Task: estimate the HSE06 result for the (10-10) surface of YSc2Al6 [P6/mmm] (6.7 Å film).
Answer: computed energy band gap 0.00 eV

Q: What does HSE06 give for LaAlF6 [R-3m]?
A: The computed energy band gap is 8.68 eV.

Task: estimate the HSE06 result for Zn3BeSe4 [I-42m].
Answer: computed energy band gap 3.04 eV

Task: estimate the HSE06 result for K2PaU3O12 [R-3m].
Answer: computed energy band gap 0.00 eV

Q: What does HSE06 give for zinc-blende Si0.5Ge0.5?
A: The computed energy band gap is 1.13 eV.
Experimentally, Si0.5Ge0.5 (alloy, amorphous) has an optical gap of 1.45 eV (film, hydrogenated a-Si,Ge:H, about 50 at.% Ge, glow discharge, Tauc plot).

Q: What does HSE06 give for gadolinium borate [C2/c]?
A: The computed energy band gap is 6.99 eV.

Q: What does r2SCAN give for CaLaAs2 [P63/mmc]?
A: The computed energy band gap is 0.60 eV.

Q: What does HSE06 give for Li4Er3TmS8 [R-3m] (remark: 4f levels left out)?
A: The computed energy band gap is 2.93 eV.

Task: estimate the HSE06 result for Ba3Ca4Gd3Lu3NiTe12 [R3].
Answer: computed energy band gap 0.43 eV

Q: What does LDA give for a (11-20) film of ScInS2 (about 7 Å thick (on the ordered crystal's own axes))?
A: The computed energy band gap is 1.02 eV.

Q: What does HSE06 give for HfSiC2 [Pmc2_1]?
A: The computed energy band gap is 1.03 eV.

Task: estimate the HSE06 result for Ba2Tm2Zn8O13 [Cm] (remark: 4f levels left out).
Answer: computed energy band gap 3.19 eV

Q: What does PBEsol give for MgLuCu3Ag [R3m] (on the lattice of MgScCu3Ag)?
A: The computed energy band gap is 0.00 eV.

Task: estimate the PBE+D3 result for sodium β-alumina (NaAl11O17).
Answer: computed energy band gap 4.61 eV
When it is measured, the band gap is 6.0 eV (β-alumina).

Task: estimate the rev-vdW-DF2 result for Ca2Al2S5 [P-3m1] (on the lattice of Ca2Al2Se5).
Answer: computed energy band gap 1.13 eV

Task: estimate the HSE06 result for HfTi4VN6 [P3m1].
Answer: computed energy band gap 0.00 eV